Computed values

According to r²SCAN, HfTa4C4 in I4/m, #87 has a net spin moment of 0.00 μB/atom.
At the HSE06 level, Ca5VO6 in C2/m, #12 shows a largest atomic magnetic moment of 2.31 Bohr magnetons, a magnetization of 0.00 T and an energy change from FM to the most stable non-FM ordering of -4 meV per magnetic atom.